TiNbCP (space group P4/mmm) by GGA-PBEsol -> unit cell volume (Z = 1) 51.76 Å³, volume per atom 12.94 Å³
trigonal InAl3N4 (space group P3m1) by PET-MAD-S 1.6 (machine-learned potential) -> unit cell volume 186.3 Å³, number of atoms in the cell 16, volume per atom 11.65 Å³
monoclinic Tl2AgInBr6 (space group P21/c) by r²SCAN+rVV10 -> unit cell volume 604.0 Å³, number of formula units Z 2
AgNCO (space group R3m) by vdW-DF-cx (remark: doubtful: it relaxed to a cell whose proportions differ from the given one's by over 8%) -> unit cell volume (hexagonal axes, 12 atoms) 170.9 Å³